DFT results

- ordered W0.25Mo0.75SSe in Pm, #6: PET-OMAD-S+D3(BJ) (machine-learned potential) unit cell volume (12 atoms) 211.2 Å³
- cubic CaSiO3 perovskite in Pm-3m, #221: WC unit cell volume (5 atoms) 45.76 Å³, volume per atom 9.152 Å³